Simulation summary

Compound; Space group; System; observed; Method; Remark; Result
BaMg2P2; P-3m1; -; -; r²SCAN; -; B0 55 GPa
Zn₂FeTa₂O₈; C2/c, No. 15; -; -; r²SCAN+U+rVV10; -; "theoretical density 7.68 g/cc; formation energy with respect to competing phases 9 meV/atom"
HfSnO₄; I-4m2, No. 119; +0.8% equibiaxial strain in (110); -; r²SCAN; -; mean atomic volume 13.9 A^3/atom
NiS₂; P2₁/c, No. 14; -; -; r²SCAN+rVV10; -; "3d-projected local density of states at the Fermi level per eV per nickel atom 0.077; 3p-projected local density of states at the Fermi level per eV per sulfur atom 0.026"
Ag₃Po₂Cl₂; C2/m, No. 12; -; -; r²SCAN+rVV10; -; DOS at the Fermi level 0.44 per eV per atom
zinc-blende ZnTe; -; +1.5% [001]/[110] shear strain; unstrained ZnTe (F-43m): static permittivity = 10.1 (300 K); r²SCAN; -; low-frequency dielectric constant 10.5
Ca₂HgSb; Amm2, No. 38; -; -; r²SCAN+rVV10; -; (ρλ)_max (worst transport axis) 156 ×10⁻¹⁶ Ω m²
FrAsTeO₆; P312, No. 149; -; -; r²SCAN; -; "formation energy relative to the convex hull 0.0 meV/atom; theoretical density 5.60 g/cc; ΔEf with SOC -1.372 eV atom⁻¹"
Cu₃Ti(PO₄)₄; Pm, No. 6; -; -; r²SCAN; -; magnetic moment per atom 0.00 μB/atom
Mg₂In₈Sn; C2/m, No. 12; -; -; r²SCAN; -; "average Bader volume of Mg 8.1 Å³; average Bader volume of In 30.2 Å³; average Bader volume of Sn 30.7 Å³"
La₄PdNi; P4/mcc, No. 124; -; -; MACE-MPA-0 (machine-learned potential); -; mean atomic volume 28.1 A^3/atom
La₇Ir₃; P6₃mc, No. 186; -; -; r²SCAN; -; "elongation ratio of the Wulff shape 1.01; flatness of the equilibrium crystal habit 1; area fraction of the dominant facet family in the Wulff shape 39.3 %; weighted surface energy γ̄ (Wulff shape) 0.84 J/m²; E_form (5 nm NP) -0.443 eV atom⁻¹; sphericity of the equilibrium crystal shape 0.96"
GeAt₄O₁₂; P-1, No. 2; Cl_{O} center, 2i site at (0.16, 0.24, 0.88), in equilibrium with the host's decomposition products; -; r²SCAN with HSE06 band edges; -; E_form (EF at midgap) 1.63 eV
Sr2Ag2F7; C2/m; -; -; r²SCAN; -; maximum sphere-projected spin moment 0.29 Bohr magnetons
Pd₂Pt₈Al; Immm, No. 71; -; -; r²SCAN; -; "principal component of the electric field gradient at the aluminum site -0.26 ×10²¹ V/m²; EFG asymmetry parameter η at the Al site 0.35"
Hf₂TiInC; P4/mmm, No. 123; -; -; r²SCAN; -; "distance between the nearest titanium and carbon atoms 2.12 Å; distance between the nearest hafnium and carbon atoms 2.26 Å; distance between the nearest hafnium and indium atoms 3.10 Å"
CsNaBa₂Hg₂Te₂Se₂F₂; C2/m, No. 12; -; -; r²SCAN; -; magnetic moment per atom 0.00 μB/atom
ordered Zr₀.₅Ti₀.₅N; Pmmn, No. 59; -; -; PET-MAD-S 1.6 (machine-learned potential); -; mean atomic volume 10.9 A^3/atom
Sn₃SeS₂; P-3m1, No. 164; mobile holes (h⁺); -; HSE06 + SOC; -; "highest power factor normalised by the relaxation time at 600 K with a Seebeck coefficient of magnitude no less than 100 microvolts per K 30 ×10¹⁰ W/(m K² s); highest power factor normalised by the relaxation time at 900 K with a Seebeck coefficient of magnitude no less than 100 microvolts per K 82 ×10¹⁰ W/(m K² s)"
Mg₆ZnSn; P4/mmm, No. 123; -; -; r²SCAN; -; "L* 91; CIELAB a* -1; CIELAB b* (+ yellow, − blue) 0.00; C* (CIELAB color) 1"
Lu₇YO₁₂; I2₁2₁2₁, No. 24; -; -; r²SCAN; -; "principal component of the electric field gradient at the yttrium site -7.26 ×10²¹ V/m²; EFG asymmetry parameter η at the Y site 0.60"
AgZn₂BO₄; I-42m, No. 121; -; -; r²SCAN; -; "Pugh's ductility index (B/G) 3.37; speed of sound (longitudinal) 6.05 km/s; transverse sound velocity 2.79 km/s; average sound speed v_avg 3.14 km/s; Debye temperature 429 K; κ_min 1.4 W/m-K"
rock-salt TbN(100) on an orthorhombic GeAsSe(001) substrate; -; -; -; r²SCAN+rVV10; -; "work of separation 0.600 J/m²; minimum distance across the interface d_min 3.06 Å; interface dipole barrier -0.396 eV"
RbMgMnCl₅; C2/c, No. 15; -; -; r²SCAN+U+rVV10; -; E_f -1.96 eV atom⁻¹
Li₂MgZnAs₂; P-4m2, No. 115; -; -; r²SCAN + SOC; -; "spin-orbit split-off energy 0.27 eV; hole-band spin splitting 0.00 meV; CB spin splitting 0.00 meV"
Ga₄N₃As; P3m1, No. 156; ε_[1-100] = -3%, uniaxial; -; GGA-PBEsol; -; lowest optical phonon frequency at Γ (imaginary shown as negative) 44.61 cm⁻¹
LaWBO₆; P2₁, No. 4; -; -; r²SCAN; -; "elastic modulus c11 179 GPa; elastic modulus c12 87.0 GPa; elastic modulus c13 87.9 GPa; elastic modulus c22 162 GPa; elastic modulus c23 78.7 GPa; elastic modulus c33 173 GPa"
amorphous Sn65Zn22W13 oxide; -; -; -; r²SCAN+rVV10; "a learned potential made the glass; this method failed its lab check; its conductivities tend to be low"; "kAF (T = 300 K) 0.742 W/m-K; Dth at 300 K 0.304 mm²/s"
TaMnRuSi; F-43m; -; -; r²SCAN; -; B0 274 GPa
LuGaO; P-3; -; -; r²SCAN; -; E_f -2.30 eV atom⁻¹
SnGe₅; Cm, No. 8; Va_{Sn}× center (site 1 of 2), 36-atom cell, Ge-rich growth conditions; -; GGA-PBEsol; -; defect formation energy 2.28 eV
Mg2ZnN2; C2/m; -; -; PET-OMat-S (machine-learned potential); -; E_f -0.51 eV atom⁻¹